Computed values

| formula | symmetry | theory | result |
|---|---|---|---|
| tetragonal Ca2 Y1 Zn2 | #127 | DFT (r2SCAN) | unscreened Drude plasma frequency ħω_p 3.06 eV; lowest bare plasma energy over all polarisations 2.41 eV; lowest plasmon excitation energy 11.03 eV; LSPR quality factor −ε′/ε″ (λ = 633 nm) 0.76; αs (opaque sample) 36 %; light transmittance τv of a 10 nm layer 35 % |
| Au3ZnAl | Cmcm | DFT (r2SCAN) | unscreened Drude plasma frequency ħω_p 8.08 eV; LSPR quality factor −ε′/ε″ (λ = 633 nm) 1.3; αs (opaque sample) 21 %; light transmittance τv of a 10 nm layer 25 %; energy width ΔE of the hyperbolic window 0.00 eV; absorptive part ε2 of the interband dielectric function averaged from 800 to 2500 nm 36 |
| rhombohedral Bi1 In2 Zn1 | #160 | r2SCAN+rVV10 | unscreened Drude plasma frequency ħω_p 6.34 eV; lowest bare plasma energy over all polarisations 6.14 eV; lowest plasmon excitation energy 11.57 eV; LSPR quality factor −ε′/ε″ (λ = 633 nm) 0.86; αs (opaque sample) 24 %; light transmittance τv of a 10 nm layer 15 % |
| tetragonal In2 Sc1 Zr9 | #123 | DFT (r2SCAN) | unscreened Drude plasma frequency ħω_p 2.65 eV; lowest bare plasma energy over all polarisations 2.29 eV; lowest plasmon excitation energy 15.79 eV; LSPR quality factor −ε′/ε″ (λ = 633 nm) 0.28; αs (opaque sample) 37 %; light transmittance τv of a 10 nm layer 24 % |
| tetragonal Ca1 Nb1 Ru2 | #123 | DFT (r2SCAN) | unscreened Drude plasma frequency ħω_p 5.16 eV; lowest bare plasma energy over all polarisations 4.35 eV; lowest plasmon excitation energy 11.27 eV; αs (opaque sample) 43 %; light transmittance τv of a 10 nm layer 17 %; energy width ΔE of the hyperbolic window 0.00 eV |
| orthorhombic O1 Ti4 | #47 | DFT (r2SCAN) | unscreened Drude plasma frequency ħω_p 3.03 eV; lowest bare plasma energy over all polarisations 2.03 eV; lowest plasmon excitation energy 14.51 eV; αs (opaque sample) 42 %; light transmittance τv of a 10 nm layer 17 %; energy width ΔE of the hyperbolic window 0.00 eV |
| orthorhombic Ag1 Ba1 Sn2 | #63 | DFT (r2SCAN) | unscreened Drude plasma frequency ħω_p 4.18 eV; lowest bare plasma energy over all polarisations 1.86 eV; lowest plasmon excitation energy 10.71 eV; αs (opaque sample) 47 %; light transmittance τv of a 10 nm layer 32 %; energy width ΔE of the hyperbolic window 0.00 eV |
| tetragonal Al2 Bi1 Sc5 | #140 | DFT (r2SCAN) | unscreened Drude plasma frequency ħω_p 1.88 eV; lowest bare plasma energy over all polarisations 1.82 eV; lowest plasmon excitation energy 14.17 eV; LSPR quality factor −ε′/ε″ (λ = 633 nm) 0.14; αs (opaque sample) 47 %; light transmittance τv of a 10 nm layer 36 % |
| tetragonal Au1 La2 Pd3 Zn4 | #115 | DFT (r2SCAN) | unscreened Drude plasma frequency ħω_p 4.71 eV; lowest bare plasma energy over all polarisations 3.85 eV; lowest plasmon excitation energy 10.75 eV; LSPR quality factor −ε′/ε″ (λ = 633 nm) 0.40; αs (opaque sample) 33 %; light transmittance τv of a 10 nm layer 31 % |
| Sc2PdIn8 | P4/mmm | DFT (r2SCAN) | unscreened Drude plasma frequency ħω_p 4.94 eV; lowest bare plasma energy over all polarisations 3.49 eV; lowest plasmon excitation energy 12.12 eV; LSPR quality factor −ε′/ε″ (λ = 633 nm) 0.36; αs (opaque sample) 33 %; light transmittance τv of a 10 nm layer 17 % |
| Mg3Rh2Pd | P4/mmm | DFT (r2SCAN) | unscreened Drude plasma frequency ħω_p 5.70 eV; lowest bare plasma energy over all polarisations 5.30 eV; lowest plasmon excitation energy 15.01 eV; LSPR quality factor −ε′/ε″ (λ = 633 nm) 0.51; αs (opaque sample) 34 %; light transmittance τv of a 10 nm layer 31 % |
| rhombohedral Al1 Pd1 Y4 Zn2 | #166 | DFT (r2SCAN) | unscreened Drude plasma frequency ħω_p 3.50 eV; lowest bare plasma energy over all polarisations 3.34 eV; lowest plasmon excitation energy 12.56 eV; αs (opaque sample) 46 %; light transmittance τv of a 10 nm layer 29 %; energy width ΔE of the hyperbolic window 0.00 eV |
| orthorhombic Hf1 Mo1 Ta2 | #71 | DFT (r2SCAN) | unscreened Drude plasma frequency ħω_p 5.83 eV; lowest bare plasma energy over all polarisations 4.86 eV; lowest plasmon excitation energy 14.11 eV; αs (opaque sample) 39 %; light transmittance τv of a 10 nm layer 25 %; energy width ΔE of the hyperbolic window 0.00 eV |
| tetragonal Al2 Ni4 Sc1 Ta1 | #123 | DFT (r2SCAN) | unscreened Drude plasma frequency ħω_p 4.17 eV; lowest plasmon excitation energy 16.05 eV; αs (opaque sample) 48 %; light transmittance τv of a 10 nm layer 29 %; energy width ΔE of the hyperbolic window 0.00 eV; absorptive part ε2 of the interband dielectric function averaged from 800 to 2500 nm 28 |
| monoclinic Ge1 Pd2 Pt8 | #12 | DFT (r2SCAN) | unscreened Drude plasma frequency ħω_p 3.44 eV; lowest bare plasma energy over all polarisations 3.24 eV; LSPR quality factor −ε′/ε″ (λ = 633 nm) 0.62; αs (opaque sample) 27 %; light transmittance τv of a 10 nm layer 17 %; energy width ΔE of the hyperbolic window 0.00 eV |
| W2Ni5Pt5 | C2/m | DFT (r2SCAN) | unscreened Drude plasma frequency ħω_p 2.76 eV; lowest bare plasma energy over all polarisations 2.41 eV; LSPR quality factor −ε′/ε″ (λ = 633 nm) 0.02; αs (opaque sample) 33 %; light transmittance τv of a 10 nm layer 10 %; energy width ΔE of the hyperbolic window 0.00 eV |
| hexagonal Ge3 Hf5 P1 | #193 | DFT (r2SCAN) | unscreened Drude plasma frequency ħω_p 3.27 eV; lowest bare plasma energy over all polarisations 2.73 eV; lowest plasmon excitation energy 19.04 eV; αs (opaque sample) 47 %; light transmittance τv of a 10 nm layer 21 %; energy width ΔE of the hyperbolic window 0.00 eV |
| Ca2Ni3Cu4 | Fmmm | DFT (r2SCAN) | unscreened Drude plasma frequency ħω_p 3.84 eV; lowest bare plasma energy over all polarisations 3.74 eV; lowest plasmon excitation energy 9.46 eV; LSPR quality factor −ε′/ε″ (λ = 633 nm) 0.48; αs (opaque sample) 38 %; light transmittance τv of a 10 nm layer 30 % |
| cubic Fe1 Mn1 Sb1 Ti1 | #216 | DFT (r2SCAN) | unscreened Drude plasma frequency ħω_p 3.25 eV; lowest plasmon excitation energy 18.52 eV; αs (opaque sample) 46 %; light transmittance τv of a 10 nm layer 19 %; absorptive part ε2 of the interband dielectric function averaged from 800 to 2500 nm 23 |
| rhombohedral Ga6 In1 Mg12 | #148 | DFT (r2SCAN) | unscreened Drude plasma frequency ħω_p 5.26 eV; lowest bare plasma energy over all polarisations 5.20 eV; lowest plasmon excitation energy 12.42 eV; LSPR quality factor −ε′/ε″ (λ = 633 nm) 1.5; αs (opaque sample) 16 %; light transmittance τv of a 10 nm layer 14 % |
| monoclinic Nb9 Ta2 | #12 | DFT (r2SCAN) | unscreened Drude plasma frequency ħω_p 7.46 eV; lowest bare plasma energy over all polarisations 7.33 eV; lowest plasmon excitation energy 13.47 eV; LSPR quality factor −ε′/ε″ (λ = 633 nm) 0.13; αs (opaque sample) 31 %; light transmittance τv of a 10 nm layer 25 % |
| Cu4Au2Al | I4/mmm | DFT (r2SCAN) | unscreened Drude plasma frequency ħω_p 6.34 eV; lowest bare plasma energy over all polarisations 5.95 eV; LSPR quality factor −ε′/ε″ (λ = 633 nm) 1.1; αs (opaque sample) 27 %; light transmittance τv of a 10 nm layer 38 %; energy width ΔE of the hyperbolic window 0.00 eV |
| tetragonal Cu1 Hf8 Pd3 | #123 | DFT (r2SCAN) | unscreened Drude plasma frequency ħω_p 3.77 eV; lowest bare plasma energy over all polarisations 2.60 eV; lowest plasmon excitation energy 13.37 eV; LSPR quality factor −ε′/ε″ (λ = 633 nm) 0.01; αs (opaque sample) 42 %; light transmittance τv of a 10 nm layer 20 % |
| tetragonal Mg1 Rh3 Zn4 | #123 | DFT (r2SCAN) | unscreened Drude plasma frequency ħω_p 5.23 eV; lowest bare plasma energy over all polarisations 3.75 eV; lowest plasmon excitation energy 13.01 eV; LSPR quality factor −ε′/ε″ (λ = 633 nm) 0.27; αs (opaque sample) 39 %; light transmittance τv of a 10 nm layer 28 % |
| tetragonal Al1 Ir2 La1 Sc1 | #119 | DFT (r2SCAN) | unscreened Drude plasma frequency ħω_p 3.74 eV; lowest bare plasma energy over all polarisations 3.59 eV; lowest plasmon excitation energy 13.78 eV; αs (opaque sample) 44 %; light transmittance τv of a 10 nm layer 23 %; energy width ΔE of the hyperbolic window 0.00 eV |
| Sr2Ag3ZnAl4 | P-4m2 | DFT (r2SCAN) | unscreened Drude plasma frequency ħω_p 5.50 eV; lowest bare plasma energy over all polarisations 4.90 eV; lowest plasmon excitation energy 11.73 eV; LSPR quality factor −ε′/ε″ (λ = 633 nm) 0.65; αs (opaque sample) 30 %; light transmittance τv of a 10 nm layer 30 % |
| cubic Al1 Rh1 Sc2 | #225 | DFT (r2SCAN) | unscreened Drude plasma frequency ħω_p 4.23 eV; lowest plasmon excitation energy 13.90 eV; αs (opaque sample) 47 %; light transmittance τv of a 10 nm layer 49 %; absorptive part ε2 of the interband dielectric function averaged from 800 to 2500 nm 33 |
| monoclinic Ag1 Ir1 Mg4 | #12 | DFT (r2SCAN) | unscreened Drude plasma frequency ħω_p 5.64 eV; lowest bare plasma energy over all polarisations 4.95 eV; lowest plasmon excitation energy 10.73 eV; LSPR quality factor −ε′/ε″ (λ = 633 nm) 0.38; αs (opaque sample) 35 %; light transmittance τv of a 10 nm layer 30 % |
| Sc2MgRh4Ga | R-3m | DFT (r2SCAN) | unscreened Drude plasma frequency ħω_p 4.35 eV; lowest plasmon excitation energy 12.94 eV; LSPR quality factor −ε′/ε″ (λ = 633 nm) 0.32; αs (opaque sample) 42 %; light transmittance τv of a 10 nm layer 34 %; energy width ΔE of the hyperbolic window 0.00 eV |
| HfAlSi | Cmcm | DFT (r2SCAN) | unscreened Drude plasma frequency ħω_p 4.93 eV; lowest bare plasma energy over all polarisations 4.43 eV; lowest plasmon excitation energy 18.14 eV; αs (opaque sample) 42 %; light transmittance τv of a 10 nm layer 18 %; energy width ΔE of the hyperbolic window 0.00 eV |
| orthorhombic Cu2 Hf3 Rh1 | #65 | DFT (r2SCAN) | unscreened Drude plasma frequency ħω_p 4.22 eV; lowest bare plasma energy over all polarisations 3.46 eV; lowest plasmon excitation energy 14.14 eV; LSPR quality factor −ε′/ε″ (λ = 633 nm) 0.44; αs (opaque sample) 39 %; light transmittance τv of a 10 nm layer 35 % |
| monoclinic Ag1 Br4 Pb1 | #14 | r2SCAN+rVV10 | unscreened Drude plasma frequency ħω_p 1.79 eV; lowest bare plasma energy over all polarisations 1.09 eV; lowest plasmon excitation energy 1.77 eV; transparency window width above the plasmon energy 0.00 eV; αs (opaque sample) 79 %; light transmittance τv of a 10 nm layer 86 % |